With r2SCAN, we obtain for TaNbMn (I4mm) a field gradient Vzz (Ta) of 4.06 ×10²¹ V/m², a field gradient's asymmetry (Ta) of 0.00, a quadrupole coupling size (Ta) of 311 MHz, a highest NQR line (Ta) of 66.7 MHz, a field gradient Vzz (Nb) of 1.52 ×10²¹ V/m² and a field gradient's asymmetry (Nb) of 0.00. With r2SCAN, we obtain for Ba2ScPt7As3 (I-4m2) a field gradient Vzz (Ba) of 5.49 ×10²¹ V/m², a field gradient's asymmetry (Ba) of 0.50, a quadrupole coupling size (Ba) of 31.3 MHz, a highest NQR line (Ba) of 16.3 MHz, a field gradient Vzz (Sc) of -0.07 ×10²¹ V/m² and a field gradient's asymmetry (Sc) of 0.00. With r2SCAN, we obtain for Ba2LaRh9 (R-3m) a field gradient Vzz (Ba) of -2.01 ×10²¹ V/m², a field gradient's asymmetry (Ba) of 0.00, a quadrupole coupling size (Ba) of 11.5 MHz, a highest NQR line (Ba) of 5.73 MHz, a field gradient Vzz (La) of 11.6 ×10²¹ V/m² and a field gradient's asymmetry (La) of 0.00. With r2SCAN, we obtain for CaLa2Au2 (P4/mbm) a field gradient Vzz (Ca) of 2.11 ×10²¹ V/m², a field gradient's asymmetry (Ca) of 0.00, a quadrupole coupling size (Ca) of 2.08 MHz, a highest NQR line (Ca) of 0.446 MHz, a field gradient Vzz (La) of 3.04 ×10²¹ V/m² and a field gradient's asymmetry (La) of 0.67. With r2SCAN, we obtain for Li2MgPd4Al (R-3m) a field gradient Vzz (Li) of 0.00 ×10²¹ V/m², a field gradient Vzz (Mg) of 0.07 ×10²¹ V/m², a field gradient's asymmetry (Mg) of 0.00, a quadrupole coupling size (Mg) of 0.315 MHz, a highest NQR line (Mg) of 0.095 MHz and a field gradient Vzz (Al) of -0.28 ×10²¹ V/m². With r2SCAN, we obtain for Ag4AsSe3 (Cc) a field gradient Vzz (As) of -17.2 ×10²¹ V/m², a field gradient's asymmetry (As) of 0.70, a quadrupole coupling size (As) of 129 MHz and a highest NQR line (As) of 69.6 MHz. With r2SCAN, we obtain for LaSnOS2 (P4/nmm) a field gradient Vzz (La) of 7.31 ×10²¹ V/m², a field gradient's asymmetry (La) of 0.00, a quadrupole coupling size (La) of 36.4 MHz, a highest NQR line (La) of 7.81 MHz, a field gradient Vzz (Sn) of -19.8 ×10²¹ V/m² and a field gradient's asymmetry (Sn) of 0.00. Calculations on TlCmW2O8 (C2/c) with r2SCAN yield a field gradient Vzz (Tl) of -2.33 ×10²¹ V/m², a field gradient's asymmetry (Tl) of 0.36, a field gradient Vzz (W) of 30.2 ×10²¹ V/m² and a field gradient's asymmetry (W) of 0.84.